The (10-10) surface plane of CTlZr2 (P63/mmc) (top layer Tl (out of Zr2Tl), then 2 Zr (out of Zr2Tl) and 2 C) was studied in DFT (r2SCAN), where its E_vac − EF equals 3.7 eV.
Within r2SCAN+rVV10, amorphous In43Sn32Al25 oxide (remark: a learned potential made the glass; this method failed its lab check; its conductivities tend to be low) is found to have a harmonic (Allen-Feldman) thermal conductivity at 100 K of 0.416 W/mK, a harmonic (Allen-Feldman) thermal conductivity at 150 K of 0.562 W/mK, a harmonic (Allen-Feldman) thermal conductivity at 200 K of 0.667 W/mK, a harmonic (Allen-Feldman) thermal conductivity at 250 K of 0.742 W/mK, a harmonic (Allen-Feldman) thermal conductivity at 400 K of 0.861 W/mK and a harmonic (Allen-Feldman) thermal conductivity at 500 K of 0.898 W/mK.
Na3S6Sr2U (C2/m) was studied in r2SCAN+rVV10, where its electron effective mass equals 10.00 m₀.
BaPdSn (P21/c) was studied in DFT (r2SCAN), where its magnetization M equals 0.0 μB/atom.
Sr5PbS6 (P-31m) was studied in DFT-PBEsol, where its volume equals 27 Å³/atom.
Within r2SCAN+rVV10, Ba3InLaS6 (R-3c) is found to have a nearest-neighbour bond length d(In–S) of 2.65 Å, a nearest-neighbour bond length d(La–S) of 2.88 Å and a nearest-neighbour bond length d(Ba–S) of 3.18 Å.
Within DFT (r2SCAN), the (110) surface plane of AsCaFMgO4 (C2/c) (top layer O, then CaAsO) is found to have a surface energy of 1.1 J/m^2.
Within DFT (r2SCAN), V2Mo3Cr4 (P-3m1) is found to have a volume of 13 Å³/atom.
Within r2SCAN+U and HSE06, C2CaCrO6 (P-1) is found to have a high-frequency dielectric constant ε∞ of 2.86, an ionic contribution to the dielectric constant of 9.40, a refractive index (RI) of 1.69, a double refraction of 0.211, an optical reflectivity at photon energies below Eg of 0.066 and an electronic dipole polarizability of 10.3 Å³ per formula unit.
Rb2TcF6 (P-3m1) (at 300 K) was studied in DFT (r2SCAN), where its cubic anharmonic force as a percentage of the harmonic force at classical thermal displacements equals 21, its 100 × τ_4ph⁻¹/τ_total⁻¹ for heat-carrying modes equals 33 and its 100 × κC/(κP + κC) equals 16.
Within r2SCAN+U, spodiosite-type Ca2ClCrO4 is found to have a K/μ of 1.64, a longitudinal sound velocity of 6.03 km/s, a transverse sound velocity of 3.50 km/s, a mean acoustic wave velocity of 3.88 km/s, a θD of 467 K and a minimum lattice thermal conductivity κ_min of 1.2 W/mK.
Within DFT (r2SCAN), CoMgSb (R-3m) is found to have a magnitude of the spin contribution to the cobalt magnetic moment in the presence of SOC of 1.12 μB.